Computed values

formula	symmetry	theory	remark	bulk over shear modulus	longitudinal sound speed [km/s]	transverse sound speed [km/s]	mean sound speed [km/s]	Debye temperature [K]	minimum lattice thermal conductivity [W/(m K)]	expt.
Ho3 Tl5	No. 63	r2SCAN	metallic, and in good metals electrons carry most of the heat	2.67	2.79	1.40	1.57	157	0.35	-
Al1 Ga1 Nb1 Ti1	No. 47	r2SCAN	metallic, and in good metals electrons carry most of the heat	2.11	6.13	3.31	3.69	436	1.1	-
LaIr2O6	P-31m	r2SCAN	-	3.49	4.99	2.27	2.56	319	0.93	-
Y2IrZnC	P4/mmm	r2SCAN	metallic, and in good metals electrons carry most of the heat	1.96	5.06	2.79	3.11	346	0.83	-
Ag3 Cr1 S4	No. 121	r2SCAN	metallic, and in good metals electrons carry most of the heat	6.29	3.97	1.44	1.63	174	0.49	-
HgO (mercury oxide)	No. 139	r2SCAN	metallic, and in good metals electrons carry most of the heat	10.5	3.42	1.00	1.14	139	0.51	-
Al4 La2 O9	No. 55	r2SCAN	-	1.81	6.98	3.94	4.38	568	1.6	-
Ca2PdAuAl4	Amm2	r2SCAN	metallic, and in good metals electrons carry most of the heat	1.51	4.84	2.87	3.17	347	0.80	-
B2 Nb1 Ni2	No. 36	r2SCAN	metallic, and in good metals electrons carry most of the heat	1.86	7.79	4.36	4.86	677	2.0	-
pyrochlore terbium tin oxide	-	r2SCAN	-	1.84	6.45	3.62	4.03	513	1.4	-
CuTeF6	C2/c	r2SCAN	-	1.60	3.54	2.07	2.29	283	0.74	-
B3 Ba1 Li1 S6	No. 9	r2SCAN	-	2.25	3.82	2.02	2.26	238	0.55	-
Ga1 Mg2 Rh5 Si2	No. 127	r2SCAN	metallic, and in good metals electrons carry most of the heat	2.76	5.71	2.82	3.17	387	1.1	-
As2 Ga1 S3 Sc6	No. 12	r2SCAN	metallic, and in good metals electrons carry most of the heat	1.55	6.33	3.73	4.13	459	1.1	-
C$_{22}$H$_{15}$Cl$_{2}$O$_{6}$P	No. 1	r2SCAN+rVV10	-	2.33	3.49	1.83	2.04	273	0.80	-
F2 Mg1 Mn1 O8 P2 V1	No. 2	r2SCAN+U	-	1.77	7.47	4.24	4.71	615	1.7	-
Ga2 Mg1 Ti2	No. 127	r2SCAN	metallic, and in good metals electrons carry most of the heat	1.37	6.35	3.86	4.27	495	1.2	-
monoclinic vanadium trioxide	-	r2SCAN+U	-	2.22	8.40	4.46	4.98	685	2.1	V2O3 (α-Al2O3 type (trigonal), R-3c): longitudinal speed of sound = 7.517 km/s (single crystal, 273 K, Hill average, ultrasonic pulse), transverse speed of sound = 4.058 km/s (single crystal, 273 K, Hill average, ultrasonic pulse), Debye temperature = 621.3 K (single crystal, 273 K, from elastic constants, from Hill average moduli, ultrasonic pulse)
La2SnO	P4/nmm	r2SCAN+rVV10	metallic, and in good metals electrons carry most of the heat	2.17	4.18	2.23	2.49	250	0.54	-
Bi2 In4 Mg1	No. 65	r2SCAN+rVV10	metallic, and in good metals electrons carry most of the heat	5.09	2.50	0.98	1.12	109	0.27	-
La3Fe2Si2N3	I4/mmm	r2SCAN	metallic, and in good metals electrons carry most of the heat	1.96	5.94	3.27	3.65	429	1.1	-
Ag3 F12 Zn4	No. 204	r2SCAN	metallic, and in good metals electrons carry most of the heat	3.40	5.04	2.32	2.61	332	0.98	-
Cs1 Sb2 Se4	No. 2	r2SCAN+rVV10	-	1.78	2.68	1.52	1.68	160	0.32	-
Mo1 Pt4 Rh2	No. 12	r2SCAN	metallic, and in good metals electrons carry most of the heat	2.33	5.03	2.63	2.94	357	0.95	-
Ca5 Cr1 N5	No. 12	r2SCAN	-	1.77	6.21	3.53	3.92	445	1.1	-
Fe1 Pt1 W2	No. 123	r2SCAN	metallic, and in good metals electrons carry most of the heat	2.21	4.97	2.64	2.95	359	0.96	-
V2CrCo3	Cmmm	r2SCAN	metallic, and in good metals electrons carry most of the heat	2.18	6.46	3.45	3.85	502	1.4	-
As1 Nb2 Ti1	No. 82	r2SCAN	metallic, and in good metals electrons carry most of the heat	2.90	5.82	2.83	3.18	368	0.97	-
Mn5 Si1 Ti6	No. 59	r2SCAN	metallic, and in good metals electrons carry most of the heat	1.67	6.09	3.51	3.90	485	1.3	-
Ga1 Y3 Zn1	No. 63	r2SCAN	metallic, and in good metals electrons carry most of the heat	1.56	4.56	2.68	2.97	303	0.65	-
ye'elimite (tetracalcium trialuminate sulfate)	No. 217	r2SCAN	-	3.30	6.97	3.24	3.65	452	1.3	-
Cu1 Ga4 Ir3 La2	No. 115	r2SCAN	metallic, and in good metals electrons carry most of the heat	7.44	3.82	1.29	1.46	164	0.50	-